## Zn2IrRh9 (space group P4/mmm)
r2SCAN results
unscreened plasma energy of free electrons: 4.84 eV
least unscreened plasma energy over polarisations: 3.84 eV
lowest plasmon: 22.29 eV
plasmonic quality −ε1/ε2 at 633 nm: 0.91
sunlight absorbed by an opaque piece: 22 %
daylight through a 10 nm film: 13 %

## La3Ag2Zn2Si4 (space group Immm)
r2SCAN results
unscreened plasma energy of free electrons: 2.65 eV
least unscreened plasma energy over polarisations: 1.84 eV
lowest plasmon: 13.53 eV
sunlight absorbed by an opaque piece: 49 %
daylight through a 10 nm film: 22 %
width of hyperbolic range: 0.00 eV